First-principles data

Formula  Space group  Method  Remark  Result
Y4Ga3BN8  Pm  PET-OMat-S (machine-learned potential)  -  cell volume V 237.3 Å³; number of formula units Z 1
monoclinic Ba4PtTeI2  P2/m, monoclinic  DFT-PBEsol  -  cell volume 322.1 Å³; number of formula units Z 1; volume per atom 40.27 Å³
tetragonal Cs2CaH4  I4/mmm, tetragonal  DFT-PBEsol  -  volume of the unit cell 312.1 Å³; number of formula units Z 2
monoclinic NbV2Ga3  C2/m, monoclinic  DFT-r2SCAN  -  conventional cell volume 175.5 Å³; number of atoms in the cell 12
rock-salt magnesium selenide  Fm-3m, cubic  DFT-PBEsol  -  volume of the conventional unit cell (Z = 4) 161.7 Å³
trigonal Mg3Cd3S4Se2  P3m1, trigonal  PET-OMat-S (machine-learned potential)  -  unit cell volume 310.2 Å³; number of formula units Z 1
orthorhombic AgNiCuAl  Pmmm, orthorhombic  DFT (LDA)  -  volume of the unit cell 50.10 Å³; number of formula units Z 1
monoclinic Nb2Ti2CN3  P2/m, monoclinic  DFT-PBEsol  -  volume of the conventional unit cell (Z = 1) 80.37 Å³
α-BiB3O6  C2  DFT (LDA)  -  cell volume V (20 atoms) 210.2 Å³
cubic K2PbClF6  Fm-3m, cubic  PET-MAD-S 1.6 (machine-learned potential)  -  volume of the unit cell (Z = 4) 848.2 Å³
tetragonal Hf4RhCd  P4/mmm, tetragonal  DFT-PBEsol  -  unit cell volume (Z = 1) 118.0 Å³
Cu2P2Se7  C2/m  MACE-MPA-0 (machine-learned potential)  -  cell volume V 549.4 Å³; number of formula units Z 2
cubic NbCo2Pt  Fm-3m, cubic  HSE03  -  volume of the unit cell 226.7 Å³; number of formula units Z 4
orthorhombic HfRuSi  Pnma, orthorhombic  PET-OMat-S (machine-learned potential)  -  unit cell volume 190.8 Å³; number of atoms in the cell 12; volume per atom 15.90 Å³
trigonal HgZn5S4Se2  P3m1, trigonal  PBEsol+D3(BJ)+U  -  volume of the conventional unit cell (12 atoms) 238.6 Å³; volume per atom 19.88 Å³
zircon-type hafnium silicate  -  DFT (LDA)  -  cell volume (Z = 4) 253.5 Å³
Co6CdHg2Si3  Cmmm  DFT-r2SCAN  -  unit cell volume 300.8 Å³; number of formula units Z 2
orthorhombic Mn2CoIn  Imm2, orthorhombic  DFT-r2SCAN  -  volume of the unit cell 121.0 Å³; number of formula units Z 2; volume per atom 15.13 Å³
cubic Li3Au  Fm-3m, cubic  SCAN  -  unit cell volume 237.2 Å³; number of formula units Z 4; volume per atom 14.82 Å³
monoclinic PtNi3Si4  Pm, monoclinic  DFT (LDA)  -  conventional cell volume 98.77 Å³; number of atoms in the cell 8
rhombohedral TiTaAgC  R3m, rhombohedral  r2SCAN+rVV10  -  cell volume V (hexagonal axes, Z = 3) 172.4 Å³; volume per atom 14.37 Å³
tetragonal FeMoO4Cl  P4/nmm, tetragonal  r2SCAN+rVV10  not the ground state  unit cell volume 232.3 Å³; number of atoms in the cell 14
tetragonal Cu2TlBSe4  I-4, tetragonal  WC  -  cell volume 331.0 Å³; number of atoms in the cell 16
monoclinic K2TeBr4I2  C2/m, monoclinic  PET-OMAD-S+D3(BJ) (machine-learned potential)  -  unit cell volume (Z = 2) 596.5 Å³
tetragonal MgHg2ZnTe4  I-42m, tetragonal  PET-OMat-S (machine-learned potential)  -  unit-cell volume 549.1 Å³; number of formula units Z 2
triclinic NaC3H2O3N3·H2O  P-1, triclinic  r2SCAN+rVV10  -  unit cell volume (Z = 2) 283.2 Å³
monoclinic MgNiCr2O8  C2/m, monoclinic  MACE-MPA-0 (machine-learned potential)  -  volume of the conventional unit cell (Z = 2) 301.0 Å³
cubic Mg2Ni21P6  Fm-3m, cubic  DFT-r2SCAN  -  unit-cell volume (Z = 4) 1313 Å³; volume per atom 11.32 Å³
monoclinic Na2CdSnS4  C2, monoclinic  rev-vdW-DF2  -  unit cell volume 426.9 Å³; number of atoms in the cell 16
BaAgAsO4  Cmcm  PET-OMat-S (machine-learned potential)  -  unit cell volume 493.5 Å³; number of formula units Z 4
tetragonal SrSn2Bi  P4/mmm, tetragonal  DFT-PBEsol  -  volume of the unit cell (4 atoms) 114.9 Å³; volume per atom 28.72 Å³
cubic Pt2Al  Fm-3m, cubic  optB88-vdW  -  volume of the unit cell 197.1 Å³; number of formula units Z 4